DFT results

| crystal | space group | method | remark | result |
|---|---|---|---|---|
| Nb6Co7As7 | R3 | r²SCAN | - | unit-cell volume (hexagonal axes, Z = 3) 940.2 Å³ |
| β-NiZn | Pm-3m | PBEsol | - | unit-cell volume 22.95 Å³; number of formula units Z 1 |
| InB3N2P2 | Pm | PBEsol | - | unit-cell volume 117.5 Å³; number of formula units Z 1 |
| Cr2FeCoAl8 | I4/mmm, #139 | PBEsol | not the ground state | unit-cell volume 316.0 Å³; number of formula units Z 2 |
| K4Ba4As3P | P-43m, #215 | r²SCAN | - | unit-cell volume 467.8 Å³; number of formula units Z 1; volume per atom 38.98 Å³ |
| La6Ru2In | C2/m, #12 | r²SCAN | - | unit-cell volume (Z = 2) 530.3 Å³ |
| cubic Rb2TeBr6 | - | revPBE | - | unit-cell volume (Z = 4) 1553 Å³ |
| D022 TiAl3 | - | r²SCAN | - | unit-cell volume 125.2 Å³; number of formula units Z 2 |
| Ta2CoPt2CuAl2 | P-4m2, #115 | PBEsol | - | unit-cell volume (8 atoms) 117.1 Å³ |
| BaSc2La | P4/mmm | PBEsol | - | unit-cell volume 127.6 Å³; number of atoms in the cell 4 |
| Ag2InGaSeTe3 | P1, #1 | r²SCAN | - | unit-cell volume (8 atoms) 246.6 Å³ |
| Cs2AuAs | Cmcm | PBEsol | - | unit-cell volume 564.6 Å³; number of atoms in the cell 16 |
| RuAl5 | P-62m, #189 | HISS | - | unit-cell volume (6 atoms) 86.85 Å³ |
| Ti3Be2Si3 | Cmcm, #63 | r²SCAN | - | unit-cell volume 413.4 Å³; number of formula units Z 4 |
| NaIrB | Fmmm, #69 | r²SCAN | - | unit-cell volume 352.1 Å³; number of formula units Z 8 |
| TiIrRhCd | F-43m, #216 | r²SCAN | - | unit-cell volume (16 atoms) 245.9 Å³ |
| Ga4NAs2Sb | Pmm2 | r²SCAN | - | unit-cell volume (Z = 1) 166.2 Å³ |
| Tb2Pt6Al | C2/m, #12 | r2SCAN+rVV10 | - | unit-cell volume 319.9 Å³; number of formula units Z 2 |
| Mg4ZnSe5 | I-4m2, #119 | r²SCAN | - | unit-cell volume 509.2 Å³; number of formula units Z 2 |
| La3SbAs | Pnma, #62 | r2SCAN+rVV10 | - | unit-cell volume 636.8 Å³; number of atoms in the cell 20 |
| LaCr9Ge4 | I4/mcm, #140 | PBE | - | unit-cell volume (56 atoms) 805.8 Å³ |
| Mo3VTe2Se6 | Pm, #6 | r2SCAN+D3(BJ) | - | unit-cell volume (12 atoms) 256.5 Å³ |
| Be | P6_3/mmc, #194 | PET-OMAD-S (machine-learned potential) | - | unit-cell volume (2 atoms) 15.64 Å³; volume per atom 7.821 Å³ |
| Ca3AlGa2Si2TaO14 | C2, #5 | PBEsol | - | unit-cell volume (Z = 2) 556.3 Å³ |